crystal & symmetry & functional & E_f [eV atom⁻¹] & expt. \\
\hline
SnTe3O8 & Ia-3 & HSE06+D3 & -1.21 & formation enthalpy -1613.7 kJ/mol (cubic, 296 K, Knudsen effusion mass spectrometry) \\
ZnAl2SnN4 & Pm & PET-MAD-S 1.6 (machine-learned potential) & -0.82 & - \\
NaFeSe2 & C2/c & r2SCAN & -0.79 & - \\
Ti2TaSi3 & P2/m & HSE06 & -0.41 & - \\